orthorhombic beryllium silicon nitride (Pna2₁)
functional: r2SCAN, at 300 K with vibrations
unit cell volume: 134.9 Å³
number of atoms in the cell: 16

fcc indium metal
functional: vdW-DF-cx
cell volume V: 103.9 Å³
number of atoms in the cell: 4
volume per atom: 25.98 Å³

Sn₂Si₃Ge₅ (I-4m2)
functional: SevenNet-l3i5 (machine-learned potential)
unit cell volume (20 atoms): 491.8 Å³

Na3SbS3 (R3c)
functional: DFT (PBE)
volume of the unit cell (hexagonal axes, Z = 6): 1037 Å³

CsNaTlBi (R3m)
functional: DFT (PBEsol)
unit cell volume (hexagonal axes, 12 atoms): 472.0 Å³
volume per atom: 39.33 Å³

CaYPd₄Mg₂ (P-6m2)
functional: r2SCAN meta-GGA
conventional cell volume (8 atoms): 158.6 Å³

MgRuO3 (C2/c)
functional: MACE-MPA-0 (machine-learned potential)
volume of the unit cell: 473.0 Å³
number of formula units Z: 8

Pd4AuAl (P-1)
functional: DFT (PBEsol)
volume of the unit cell: 88.63 Å³
number of atoms in the cell: 6